{"formula": "Ba2PdSn", "sg": "R3m", "xc": "r²SCAN+rVV10", "colour CIELAB (L*)": 73, "colour CIELAB (a*)": -3, "colour CIELAB (b*)": 17, "colour CIELAB (C*)": 18}
{"formula": "La4BiSb2As", "sg": "P2/m", "xc": "r²SCAN+rVV10", "colour CIELAB (L*)": 66, "colour CIELAB (a*)": 0.00, "colour CIELAB (b*)": -4, "colour CIELAB (C*)": 4}
{"formula": "Ca4Pd3Au", "sg": "Pmm2", "xc": "r²SCAN", "colour CIELAB (L*)": 79, "colour CIELAB (a*)": 1, "colour CIELAB (b*)": 8, "colour CIELAB (C*)": 8}
{"formula": "CaY2Au3In3", "sg": "Amm2", "xc": "r²SCAN", "colour CIELAB (L*)": 80, "colour CIELAB (a*)": 3, "colour CIELAB (b*)": 7, "colour CIELAB (C*)": 7}
{"formula": "ReIr", "sg": "P-6m2", "xc": "r²SCAN", "colour CIELAB (L*)": 81, "colour CIELAB (a*)": -3, "colour CIELAB (b*)": -9, "colour CIELAB (C*)": 9}
{"formula": "PdCu4Zn", "sg": "C2/m", "xc": "r²SCAN", "colour CIELAB (L*)": 84, "colour CIELAB (a*)": 2, "colour CIELAB (b*)": 6, "colour CIELAB (C*)": 6}
{"formula": "Mo9NiSi6", "sg": "I-42m", "xc": "r²SCAN", "colour CIELAB (L*)": 80, "colour CIELAB (a*)": 2, "colour CIELAB (b*)": 5, "colour CIELAB (C*)": 5}
{"formula": "Sc3BC3", "sg": "Cmcm", "xc": "r²SCAN", "colour CIELAB (L*)": 64, "colour CIELAB (a*)": 3, "colour CIELAB (b*)": 2, "colour CIELAB (C*)": 4}
{"formula": "Ba3Ge4Si2", "sg": "C2/m", "xc": "r²SCAN", "colour CIELAB (L*)": 70, "colour CIELAB (a*)": -1, "colour CIELAB (b*)": -2, "colour CIELAB (C*)": 3}
{"formula": "Zr2SnC MAX phase", "sg": "P63/mmc", "xc": "r²SCAN", "colour CIELAB (L*)": 75, "colour CIELAB (a*)": -1, "colour CIELAB (b*)": -2, "colour CIELAB (C*)": 2}
{"formula": "Ba2Ca2Sb2F", "sg": "I4/mmm", "xc": "r²SCAN+rVV10", "colour CIELAB (L*)": 62, "colour CIELAB (a*)": -3, "colour CIELAB (b*)": -2, "colour CIELAB (C*)": 3}
{"formula": "MgNiSi", "sg": "Pnma", "xc": "r²SCAN", "colour CIELAB (L*)": 77, "colour CIELAB (a*)": 3, "colour CIELAB (b*)": 10, "colour CIELAB (C*)": 11}
{"formula": "NaTeBr4", "sg": "Cccm", "xc": "r²SCAN+rVV10", "colour CIELAB (L*)": 66, "colour CIELAB (a*)": 10, "colour CIELAB (b*)": 8, "colour CIELAB (C*)": 13}
{"formula": "Ag2InSiTe4", "sg": "Fmm2", "xc": "r²SCAN+rVV10", "colour CIELAB (L*)": 59, "colour CIELAB (a*)": 1, "colour CIELAB (b*)": -6, "colour CIELAB (C*)": 6}
{"formula": "Cu5Sn", "sg": "C2", "xc": "r²SCAN", "colour CIELAB (L*)": 83, "colour CIELAB (a*)": 10, "colour CIELAB (b*)": 8, "colour CIELAB (C*)": 13}
{"formula": "Ba3Ag2Zn2P4", "sg": "P-3m1", "xc": "r²SCAN+rVV10", "colour CIELAB (L*)": 70, "colour CIELAB (a*)": -3, "colour CIELAB (b*)": 4, "colour CIELAB (C*)": 5}
{"formula": "SrYTe2", "sg": "R-3m", "xc": "r²SCAN+rVV10", "colour CIELAB (L*)": 41, "colour CIELAB (a*)": 1, "colour CIELAB (b*)": -15, "colour CIELAB (C*)": 16}
{"formula": "TiNbFe4", "sg": "F-43m", "xc": "r²SCAN", "colour CIELAB (L*)": 81, "colour CIELAB (a*)": -1, "colour CIELAB (b*)": 4, "colour CIELAB (C*)": 4}
{"formula": "Ca4Zn3Sn", "sg": "R-3m", "xc": "r²SCAN", "colour CIELAB (L*)": 80, "colour CIELAB (a*)": 0.00, "colour CIELAB (b*)": 3, "colour CIELAB (C*)": 3}
{"formula": "Y2PdAl", "sg": "Fm-3m", "xc": "r²SCAN", "colour CIELAB (L*)": 69, "colour CIELAB (a*)": 4, "colour CIELAB (b*)": 9, "colour CIELAB (C*)": 10}
{"formula": "Zr6NbAl5", "sg": "P2/m", "xc": "r²SCAN", "colour CIELAB (L*)": 80, "colour CIELAB (a*)": 1, "colour CIELAB (b*)": 3, "colour CIELAB (C*)": 3}
{"formula": "Rh2ZrIn", "sg": "I4/mmm", "xc": "r²SCAN", "colour CIELAB (L*)": 74, "colour CIELAB (a*)": 1, "colour CIELAB (b*)": 0.00, "colour CIELAB (C*)": 1}
{"formula": "MgHfP2", "sg": "R-3m", "xc": "r²SCAN", "colour CIELAB (L*)": 76, "colour CIELAB (a*)": 0.00, "colour CIELAB (b*)": 20, "colour CIELAB (C*)": 20}
{"formula": "TiIr2Pd", "sg": "P4/mmm", "xc": "r²SCAN", "colour CIELAB (L*)": 85, "colour CIELAB (a*)": 0.00, "colour CIELAB (b*)": -2, "colour CIELAB (C*)": 2}